With PET-OMat-S+D3(BJ) (machine-learned potential), we obtain for HfZr2SnS8 (Cm) a unit cell volume of 529.7 Å³, a number of formula units Z of 2 and a volume per atom of 22.07 Å³.
Calculations on rhombohedral AlGaP2 (#160) with PBEsol yield a unit cell volume (hexagonal axes) of 243.6 Å³ and a number of formula units Z of 3.
Calculations on orthorhombic ordered Si0.5Ge0.5 (#40) with LDA yield a unit cell volume of 337.7 Å³ and a number of atoms in the cell of 16.
Calculations on orthorhombic PbTlKBr4 (#74) with r²SCAN yield a unit cell volume of 1172 Å³ and a number of atoms in the cell of 28.